DFT results

| Compound | Symmetry | Method | Result |
|---|---|---|---|
| hexagonal scandium cobalt arsenide (Sc2Co12As7) | P-6 | r2SCAN | elastic constant (C11) 295 GPa; elastic constant (C12) 138 GPa; elastic constant (C13) 117 GPa; elastic constant (C33) 247 GPa; elastic constant (C44) 76.6 GPa |
| tetragonal manganese palladium sulfide (Mn2Pd8S) | P4/mmm | r2SCAN | elastic constant (C11) 210 GPa; elastic constant (C12) 139 GPa; elastic constant (C13) 130 GPa; elastic constant (C33) 210 GPa; elastic constant (C44) 48.2 GPa; elastic constant (C66) 84.7 GPa |
| Li2CoW2O8 | P-1 | r2SCAN+U | elastic constant (C11) 229 GPa; elastic constant (C12) 75.4 GPa; elastic constant (C13) 73.6 GPa; elastic constant (C22) 209 GPa; elastic constant (C23) 87.5 GPa; elastic constant (C33) 196 GPa |
| orthorhombic V-Cr compound VCr5 | Cmmm | r2SCAN | elastic constant (C11) 233 GPa; elastic constant (C12) 76.2 GPa; elastic constant (C13) 32.1 GPa; elastic constant (C22) 221 GPa; elastic constant (C23) 35.1 GPa; elastic constant (C33) 308 GPa |
| SrCaMgBi2 | Cmc21 | r2SCAN+rVV10 | elastic constant (C11) 82.6 GPa; elastic constant (C12) 30.2 GPa; elastic constant (C13) 21.6 GPa; elastic constant (C22) 64.7 GPa; elastic constant (C23) 14.7 GPa; elastic constant (C33) 47.7 GPa |
| tetragonal La-Cu-Al compound LaCuAl3 | I4mm | r2SCAN | elastic constant (C11) 159 GPa; elastic constant (C12) 34.8 GPa; elastic constant (C13) 63.4 GPa; elastic constant (C33) 132 GPa; elastic constant (C44) 71.0 GPa; elastic constant (C66) 61.0 GPa |
| Ba2Ti6O11N2 | Cm | r2SCAN | elastic constant (C46) 9.8 GPa |
| Sc4P3S | Cmmm | r2SCAN | elastic constant (C11) 196 GPa; elastic constant (C12) 38.1 GPa; elastic constant (C13) 75.0 GPa; elastic constant (C22) 237 GPa; elastic constant (C23) 38.8 GPa; elastic constant (C33) 197 GPa |
| hexagonal Eu-Bi compound Eu5Bi3 | P6_3/mcm | r2SCAN+rVV10 | elastic constant (C11) 81.0 GPa; elastic constant (C12) 26.5 GPa; elastic constant (C13) 16.6 GPa; elastic constant (C33) 49.3 GPa; elastic constant (C44) 22.7 GPa |
| orthorhombic barium aluminum silicide (Ba3Al3Si2) | Cmcm | r2SCAN | elastic constant (C11) 85.3 GPa; elastic constant (C12) 21.9 GPa; elastic constant (C13) 19.0 GPa; elastic constant (C22) 70.7 GPa; elastic constant (C23) 22.5 GPa; elastic constant (C33) 74.9 GPa |
| monoclinic Ti-Nb compound TiNb5 | C2/m | r2SCAN | elastic constant (C11) 227 GPa; elastic constant (C12) 134 GPa; elastic constant (C13) 127 GPa; elastic constant (C22) 198 GPa; elastic constant (C23) 157 GPa; elastic constant (C33) 203 GPa |
| BaNi(CO3)2 | R-3 | r2SCAN+U | elastic constant (C11) 187 GPa; elastic constant (C12) 79.0 GPa; elastic constant (C13) 62.8 GPa; elastic constant (C33) 78.8 GPa; elastic constant (C44) 23.9 GPa; elastic constant (C14) 16.8 GPa |
| Ca2AgGa3 | Cm | r2SCAN | elastic constant (C44) 39.9 GPa; elastic constant (C55) 31.5 GPa; elastic constant (C66) 44.3 GPa; elastic constant (C15) 3.9 GPa; elastic constant (C25) 6.2 GPa; elastic constant (C35) 4.0 GPa |
| tetragonal Hf-Ni-Pt-Cu compound HfNiPtCu | I-4m2 | r2SCAN | elastic constant (C11) 245 GPa; elastic constant (C12) 176 GPa; elastic constant (C13) 162 GPa; elastic constant (C33) 302 GPa; elastic constant (C44) 94.4 GPa; elastic constant (C66) 115 GPa |
| monoclinic copper aluminum selenide (CuAl5Se8) | C2 | r2SCAN | elastic constant (C11) 87.2 GPa; elastic constant (C12) 35.5 GPa; elastic constant (C13) 12.0 GPa; elastic constant (C22) 70.2 GPa; elastic constant (C23) 35.0 GPa; elastic constant (C33) 87.3 GPa |
| orthorhombic iridium palladium boride (IrPdB) | Fdd2 | r2SCAN | elastic constant (C44) 40.2 GPa; elastic constant (C55) 126 GPa; elastic constant (C66) 68.7 GPa |